Computed values

Q: What does r2SCAN+D4 give for sulfur tetrachloride (space group I-43m)?
A: The unit cell volume is 1046 Å³, the number of atoms in the cell is 40 and the volume per atom is 26.16 Å³.

Q: What does DFT-r2SCAN give for Sc6SiTe2 (space group Pnma)?
A: The unit cell volume (Z = 4) is 822.6 Å³.